When V₆IrGa (Pm3̄, cubic) is calculated with r2SCAN, the unit-cell volume (Z = 1) is 107.3 Å³.
We ran r2SCAN on In₇P₄Sb₃ (R3m, rhombohedral) and found that its unit-cell volume (hexagonal axes, Z = 3) is 1245 Å³.
When CaV₄O₁₀ (P1̄, triclinic) is calculated with r2SCAN+U, the unit-cell volume (Z = 2) is 372.3 Å³.
When AgPbAuO2 (C2/c) is calculated with r2SCAN+rVV10, the unit-cell volume (Z = 4) is 342.4 Å³ and the volume per atom is 17.12 Å³.
When Cs₂MgCdBi₂ (P4̄m2, tetragonal) is calculated with r2SCAN+rVV10, the unit-cell volume is 225.5 Å³ and the number of formula units Z is 1.
We ran HSE06 on C15 ZrCr2 (Fd-3m) and found that its unit-cell volume (24 atoms) is 352.5 Å³.
We ran HSE06 on Ba₂Pt₄Sn₃Bi (P4̄m2, tetragonal) and found that its unit-cell volume (10 atoms) is 247.1 Å³ and its volume per atom is 24.71 Å³.
We ran r2SCAN on KIrF₆ (R3̄m, rhombohedral) and found that its unit-cell volume (hexagonal axes) is 360.4 Å³ and its number of atoms in the cell is 24.
When LiSrAs (P6₃/mmc, hexagonal) is calculated with r2SCAN, the unit-cell volume is 142.4 Å³ and the number of atoms in the cell is 6.
When YAsS (Pnma, orthorhombic) is calculated with rev-vdW-DF2, the unit-cell volume (Z = 4) is 249.2 Å³ and the volume per atom is 20.77 Å³.
When Nb₂Ga (I4/mmm, tetragonal) is calculated with r2SCAN, the unit-cell volume is 102.8 Å³ and the number of atoms in the cell is 6.
When AlB2-type NbB₂ (P6/mmm, hexagonal) is calculated with PBEsol, the unit-cell volume (Z = 1) is 27.34 Å³ and the volume per atom is 9.115 Å³.
We ran PBE0+SOC on RbCdBiBr3Cl3 (P1) and found that its unit-cell volume is 331.6 Å³, its number of formula units Z is 1 and its volume per atom is 36.84 Å³.
When Cu₃BiTe₄ (C2/m, monoclinic) is calculated with PBEsol, the unit-cell volume is 380.8 Å³ and the number of atoms in the cell is 16.
When rock salt LiCl (Fm3̄m, cubic) is calculated with PBE, the unit-cell volume (8 atoms) is 136.9 Å³.
We ran PET-OMAD-S (machine-learned potential) on K₂MgCdSb₂ (P4̄m2, tetragonal) and found that its unit-cell volume (6 atoms) is 185.2 Å³.